Calculated properties

compound & symmetry & method & remark & result \\
\hline
CaAg4Zn2 & I4/mmm & WC & - & cell volume V 249.0 Å³; number of formula units Z 2; volume per atom 17.78 Å³ \\
Ir₃Sn & Pm-3m & DFT-r2SCAN & doubtful & cell volume V (Z = 1) 62.13 Å³ \\
Al₂SrY & Fm-3m & PET-OMat-S (machine-learned potential) & - & cell volume V (Z = 4) 424.9 Å³ \\
In₂Nb₃Rh₄Ta & Amm2 & DFT-r2SCAN & - & cell volume V 337.8 Å³; number of formula units Z 2 \\
orthorhombic AgCNS & - & DFT-PBEsol & - & cell volume V 316.3 Å³; number of formula units Z 4 \\
AgAu₂Pb & Cmc2₁ & DFT-r2SCAN & doubtful: it relaxed to a cell whose proportions differ from the given one's by over 8% & cell volume V (Z = 4) 340.8 Å³ \\
CGeSi₂ & P3m1 & CHGNet 0.3.0 (machine-learned potential) & doubtful: it relaxed to a cell whose proportions differ from the given one's by over 8% & cell volume V 232.3 Å³; number of atoms in the cell 16 \\
BaAl2Sn2 & P4/nmm & DFT-r2SCAN & - & cell volume V (Z = 2) 276.1 Å³ \\
Cd₃SSe₃TeZn₂ & Cm & DFT-HSE06 & - & cell volume V (20 atoms) 536.6 Å³; volume per atom 26.83 Å³ \\
Rb2TlSn3I9 & P4/mmm & optB86b-vdW & - & cell volume V (Z = 1) 693.9 Å³ \\
AuCsHgTe₂ & Cmme & DFT-HSE06 & - & cell volume V (20 atoms) 778.8 Å³ \\
Au3Zn4 & I-43d & DFT-PBE & - & cell volume V 480.5 Å³; number of atoms in the cell 28 \\
Bi₃K₃S₈Sn & R-3m & r2SCAN+rVV10 & - & cell volume V (hexagonal axes, 45 atoms) 1254 Å³ \\
Lu₂PtRu₃ & R-3m & BEEF-vdW & - & cell volume V (hexagonal axes, 18 atoms) 320.4 Å³; volume per atom 17.80 Å³ \\
As₂HgK₂Na₂ & R-3m & r2SCAN+rVV10 & - & cell volume V (hexagonal axes, Z = 3) 687.1 Å³; volume per atom 32.72 Å³ \\
Co₃Cu₄Pt & P2/m & PET-OMat-S (machine-learned potential) & - & cell volume V (Z = 1) 96.55 Å³ \\